First-principles data

formula, symmetry, method, remark, result
LiB5S2, "I422, tetragonal", DFT (PBE), -, conventional cell volume (Z = 4) 374.1 Å³
scheelite-type BaMoO4, I41/a, PET-OMat-S (machine-learned potential), -, conventional cell volume 418.1 Å³; number of formula units Z 4
PbSnTe2, "R-3m, rhombohedral", r²SCAN+rVV10, -, conventional cell volume (hexagonal axes) 395.9 Å³; number of formula units Z 3
HfMo5, "Cmmm, orthorhombic", vdW-DF3-opt1, -, conventional cell volume (Z = 2) 192.8 Å³
Hg5Sn2F12, P-1, r²SCAN+rVV10, -, conventional cell volume (Z = 1) 329.5 Å³
YPd2Si2, "I4/mmm, tetragonal", DFT (PBEsol), -, conventional cell volume (10 atoms) 166.2 Å³
Si2Bi2Se, "Cm, monoclinic", r²SCAN+rVV10, -, conventional cell volume (140 atoms) 4026 Å³
TiMo2SiC4, "P3m1, trigonal", PET-OMAD-S (machine-learned potential), doubtful: it relaxed to a cell whose proportions differ from the given one's by over 8%, conventional cell volume (Z = 1) 96.39 Å³
TaNbC2, "P-6, hexagonal", WC, -, conventional cell volume (12 atoms) 144.2 Å³
Sr2NiCu, "R3m, rhombohedral", HSE06 hybrid DFT, -, "conventional cell volume (hexagonal axes, 12 atoms) 366.6 Å³"
Nb3Rh2Pt, "P4/mmm, tetragonal", HSE06 hybrid DFT, -, conventional cell volume (Z = 1) 93.57 Å³; volume per atom 15.60 Å³
Zn2InO4, "P-1, triclinic", r²SCAN+rVV10, -, conventional cell volume (Z = 8) 713.4 Å³
ZrVW, "Imma, orthorhombic", DFT-LDA, -, conventional cell volume (Z = 4) 200.7 Å³
RbHf2Zr2TiN6, P-3m1, r2SCAN meta-GGA, -, conventional cell volume (12 atoms) 153.5 Å³; volume per atom 12.79 Å³
Au2GeTe3, "Imm2, orthorhombic", r2SCAN meta-GGA, -, conventional cell volume (12 atoms) 365.3 Å³
K3Cu8Se6, "C2/m, monoclinic", r2SCAN meta-GGA, -, conventional cell volume 688.5 Å³; number of formula units Z 2; volume per atom 20.25 Å³